Simulation summary

Formula; Space group; Method; B0 [GPa]
Cs2(N3)Br; P4/mbm; r²SCAN+rVV10; 19
Sr5NbN4F2; Amm2; DFT (r2SCAN); 67
Pd3Ag2Au6; C2/m; DFT (r2SCAN); 153
η-Nb3Fe3N; Fd-3m; DFT (r2SCAN); 217
HfCuSi2; P4/nmm; DFT (PBEsol); 146
V3OF5; C2/m; r²SCAN+U; 127
ZrTi2Fe3; P4/mmm; DFT (PBEsol); 195
Pb4SnTe5; Immm; DFT (PBEsol); 45
LaNi2SbN; Cmcm; DFT (r2SCAN); 127
AgIn4AlSe8; P-42m; r²SCAN+rVV10; 34
RbNa2H3; Immm; DFT (PBEsol); 18
FrCl; Pm-3m; r²SCAN+rVV10; 21